Simulation summary

We ran r²SCAN with HSE06 band edges on a Si_i center in zinc-blende GeSi and found that its trap level E_t − E_v (0/+2) is 0.42 eV and its trap depth E_c − E_t (0/+2) is 0.68 eV.

When a Sm_Ba center in B1 barium telluride is calculated with HSE06 (remark: 4f levels left out), the trap level E_t − E_v (0/+1) is 2.26 eV and the trap depth E_c − E_t (0/+1) is 0.04 eV.

When a v_Zn center in cadmium zinc sulfide (CdZnS2) [Pna21] is calculated with r²SCAN with HSE06 band edges, the trap level E_t − E_v (0/+2) is 0.71 eV, the trap depth E_c − E_t (0/+2) is 1.97 eV, the trap level E_t − E_v (-2/-1) is 1.26 eV and the trap depth E_c − E_t (-2/-1) is 1.42 eV.

When a Cl_O center in lanthanum bismuth oxide (LaBiO4) [C2/c] (frac. coords [0.16, 0.29, 0.66], Wyckoff symbol 8f) is calculated with r²SCAN with HSE06 band edges (remark: further charges may be stable), the trap level E_t − E_v (-1/+1) is 2.21 eV and the trap depth E_c − E_t (-1/+1) is 0.24 eV.

We ran r²SCAN+rVV10 with HSE06 band edges on Ni on Te's site in In2TeSe4 [I4/m] (remark: further charges may be stable) and found that its trap level E_t − E_v (-1/0) is 1.60 eV and its trap depth E_c − E_t (-1/0) is 0.45 eV.

When a N_Se center in tantalum platinum selenide (Ta2Pt3Se8) [Pbam] (4g site at (0.03, 0.84, 0)) is calculated with r²SCAN with HSE06 band edges, the trap level E_t − E_v (-1/+1) is 0.23 eV and the trap depth E_c − E_t (-1/+1) is 0.94 eV.

When a F_O center in cubic magnesium peroxide is calculated with r²SCAN with HSE06 band edges (remark: further charges may be stable), the trap level E_t − E_v (-1/0) is 2.65 eV and the trap depth E_c − E_t (-1/0) is 3.71 eV.

We ran DD-RSH-CAM on a v_Te center in InSiTe3 [C2/m] (atomic position 4i: 0.25, 0, 0.26) (remark: further charges may be stable) and found that its trap level E_t − E_v (0/+2) is 0.42 eV and its trap depth E_c − E_t (0/+2) is 0.80 eV.

When a Na_Ba center in Ba3P2Se8 [P21/c] (on the 4e position, fractional coordinates 0.42, 0.52, 0.33) is calculated with r²SCAN+rVV10 with HSE06 band edges, the trap level E_t − E_v (-1/0) is 0.36 eV and the trap depth E_c − E_t (-1/0) is 1.67 eV.

When interstitial F in RhF3 [R-3c] is calculated with HSE06, the trap level E_t − E_v (-1/0) is 1.54 eV and the trap depth E_c − E_t (-1/0) is 1.60 eV.

We ran DD-RSH-CAM on an In_Zn center in zinc(II) selenide and found that its trap level E_t − E_v (0/+1) is 3.04 eV and its trap depth E_c − E_t (0/+1) is 0.02 eV. Measurements on ZnSe (F-43m) find a defect level below the conduction band of 29 meV (for In, donor, cation site) and a defect level below the conduction band of 28.9 meV, or 0.0289 eV (for In, donor, Zn site).

We ran DD-RSH-CAM on Te on Bi's site in rhombohedral Bi2Te3 [R-3m] and found that its trap level E_t − E_v (-1/+1) is 0.46 eV and its trap depth E_c − E_t (-1/+1) is 0.26 eV.